DFT results

Mg₂AlSi in P2₁/m | r²SCAN (remark: metallic, and in good metals electrons carry most of the heat) | bulk over shear modulus 1.70 | longitudinal sound speed 6.65 km/s | transverse sound speed 3.81 km/s | mean sound speed 4.24 km/s | Debye temperature 473 K | minimum lattice thermal conductivity 1.1 W/(m K)
BaCuSi₂P₃ in P2₁/m, Ge_P, 4f site at (0.38, 0.55, 0.25) | r2SCAN with HSE06 band edges (remark: further charges may be stable) | transition level above valence band (0/-1) 0.50 eV | transition level below conduction band (0/-1) 0.64 eV
Ba7Sr8NiO16 in C2/m, (20-1) surface | r²SCAN (remark: perhaps lowered by a distortion) | surface energy 0.57 J/m²
CaAgₓPt₁₋ₓSb (x = 0.25) in Pnma, substitutionally disordered alloy | r²SCAN | volume 22.9 Å³ per atom
yttrium oxytelluride (Y₂O₂Te) in I4/mmm | r²SCAN | elastic constant (C11) 198 GPa | elastic constant (C12) 45.1 GPa | elastic constant (C13) 40.9 GPa | elastic constant (C33) 135 GPa | elastic constant (C44) 21.7 GPa | elastic constant (C66) 65.9 GPa
Zr₄SnGe in P4/mcc | r²SCAN | field gradient Vzz (Zr) 2.58 ×10²¹ V/m² | field gradient's asymmetry (Zr) 0.78 | quadrupole coupling size (Zr) 11.0 MHz | highest NQR line (Zr) 3.01 MHz | field gradient Vzz (Sn) 17.9 ×10²¹ V/m² | field gradient's asymmetry (Sn) 0.00
Cs₃Mg₂Br₇ in I4/mmm | r2SCAN+rVV10 | energy above hull 19 meV/atom | cohesive energy 3.28 eV/atom | density 4.14 g/cm³
LiPuHfS₄ in Imma | r²SCAN | electron density of states mass 0.25 m_e | effective density of conduction states at 300 K 3.2e+18 per cm³ | distance to the next conduction band of its spin 0.16 eV | distance to the conduction bottom of the other spin 0.19 eV | hole mass 5.9 m_e | hole density of states mass 2.1 m_e
LiGd₂OsO₆ in P2₁/c | r²SCAN | hole mass (at 14° from c) 4.8 m_e | hole mass (along b) 18 m_e | hole mass (at 14° from the normal to the bc plane) 29 m_e
LaYCN₂O₂ in P3m1, pressure: 20 GPa | HSE | lowest optical phonon at the zone centre (negative if imaginary) 99.35 cm⁻¹
In₂Ga₄P₅Sb in Cm, neutral V_In (next to 4 P), 36 atoms/cell | r2SCAN0 | largest spin moment on one atom 0.374 μB
GaAs₀.₅₆₂₅P₀.₃₁₂₅Sb₀.₁₂₅/Zn₀.₁₈₇₅Cd₀.₃₁₂₅Mg₀.₅S grown on Ge(110) | HSE06 with spin–orbit coupling (remark: this method failed a lab check: barrier for electrons) | electron barrier from the first layer into the second -0.110 eV